First-principles data

r²SCAN + SOC predicts that holes in La4O4Se2S (Amm2) has a Seebeck coefficient at 900 K (doping 1e+18 per cm³) of 767 μV/K, a Seebeck coefficient at 900 K (doping 1e+19 per cm³) of 568 μV/K, a Seebeck coefficient at 900 K (doping 1e+20 per cm³) of 372 μV/K and a Seebeck coefficient at 900 K (doping 1e+21 per cm³) of 179 μV/K.

r2SCAN gives AlPb3Zr5 (P6_3/mcm) a density of 9.15 g/cm³, an energy above competing phases of -26 meV/atom, a cohesive energy of 4.95 eV/atom and a states at Fermi level of 0.63 per eV per atom.

r2SCAN predicts that ZrCoNi (Imma) has a resistivity times mean free path along worst axis of 19.2 ×10⁻¹⁶ Ω m².

r2SCAN gives LaCu2Al5 (Immm) a resistivity times mean free path along worst axis of 22.3 ×10⁻¹⁶ Ω m².

r2SCAN predicts that Rb2ZnH4 (Pnma) has a mean Bader basin volume (Rb) of 28.7 Å³, a mean Bader basin volume (Zn) of 16.9 Å³ and a mean Bader basin volume (H) of 13.6 Å³.

HSE06 predicts that glaserite-type HoK3O8V2 has an electronic permittivity of 3.04, a refractive index of 1.74, a birefringence of 0.001, a reflectance below the gap of 0.073 and an electronic polarisability of 21.9 Å³ per formula unit.

r2SCAN predicts that MgPdRhZn (F-43m) has a nearest neighbours (Mg–Pd) of 2.64 Å, a nearest neighbours (Mg–Rh) of 2.64 Å and a nearest neighbours (Rh–Zn) of 2.64 Å.

r2SCAN predicts that OTa54 (P-4m2) (spin-restricted) has a density of 16.51 g/cm³, a cohesive energy of 7.92 eV/atom and a states at Fermi level of 1.125 per eV per atom.

isotropic Eliashberg theory in r²SCAN predicts that OSiZr3 (Cmcm) has a superconducting temperature by isotropic Eliashberg theory of 0.0 K.

r2SCAN predicts that Sc6Se8Ti (Fm-3m) has a magnetic moment of 0.00 μB per atom.

r2SCAN predicts that Au3Pd8 (C2/m) has a volume of 15.6 Å³ per atom.

r2SCAN predicts that InPd4SnY2 (P-3m1) has a states at Fermi level with spin-orbit coupling of 0.56 per eV per atom.

r²SCAN+U predicts that CaO4Ti2 (Pnma) has a field gradient Vzz (Ca) of -1.03 ×10²¹ V/m², a field gradient's asymmetry (Ca) of 0.63, a quadrupole coupling size (Ca) of 1.01 MHz and a highest NQR line (Ca) of 0.208 MHz.

r2SCAN predicts that Bi2CuPtO6 (P21/c) (remark: without LO-TO splitting) has a highest zone-center phonon of 626 cm⁻¹.

r²SCAN+U predicts that Ba2CoO4Zn (Pmma) has a formation energy of -2.21 eV per atom.

r2SCAN gives Sr2AgSbO6 (P21/c) (at 600 K) a lattice thermal conductivity within one 100 nm grain (a) of 2.5 W/(m K), a lattice thermal conductivity within one 100 nm grain (b) of 2.1 W/(m K) and a lattice thermal conductivity within one 100 nm grain (c) of 1.8 W/(m K).